DFT results

crystal & symmetry & system & theory & remark & result & experiment \\
\hline
BaGeSe3 & Cmce & at 300 K & r2SCAN+rVV10 & - & 3rd-order/2nd-order force ratio in percent for thermal displacements with classical statistics 19; four-phonon percentage of the total scattering rate of heat-carrying phonons 17; wave-like tunneling share of κL in percent 26 & - \\
ScMgZn2 & Cmcm, orthorhombic & - & DFT (r2SCAN) & - & mean Bader effective charge QB of Sc 1.42 e; mean Bader effective charge QB of Mg 1.50 e; mean Bader effective charge QB of Zn -1.46 e & - \\
Mg4Pd2Sn3 & C2/m, monoclinic & - & DFT (r2SCAN) & - & lightness (L*) 81; color coordinate a* 2; CIELAB b* (+ yellow, − blue) 0.00; C* (CIELAB color) 2 & - \\
Sc6RhTe2 & P-62m, hexagonal & - & DFT (r2SCAN) & - & λ_dip (reflectance) 480 nm; minimum reflectance of the dip 37 % & - \\
Ge6Se5Te & C2/m & -1% uniaxial strain along [010] & BEEF-vdW & - & calculated Eg 0.2 eV & - \\
ScNi4Al & Cmmm, orthorhombic & - & MACE-MPA-0 (machine-learned potential) & without LO-TO splitting & highest Γ-point phonon frequency 416 1/cm & - \\
Ba2Cd2Au4ZnAg & C222 & - & OFR2 & - & E_f -0.5 eV/atom & - \\
ZrO2 & Pca21 & - & DFT (PBEsol) & - & static εr 26 & ZrO2 (phase not stated): static permittivity = 25 (gate dielectric) \\
Y2VO4(AsO4) & I-4m2 & - & DFT (r2SCAN) & - & no 1.854; refractive index nc (E ∥ c) 2.014 & - \\
Sr2ZnP2 & Cmc21 & - & HSE06 + spin-orbit coupling & - & thermopower S (undoped, a direction, 900 K) -325 μV/K; undoped b-axis Seebeck coefficient at 900 K 378 μV/K; thermopower S (undoped, c direction, 900 K) -408 μV/K & - \\
Nb3Ni2 & I4/mmm, tetragonal & - & AM05 & - & electronic DOS in a window of about ±0.2 eV centered on the Fermi energy 0.957 states/eV per atom & - \\
Nb6W2Mo & C2/m, monoclinic & - & DFT (r2SCAN) & - & calculated Eg 0.0 eV & - \\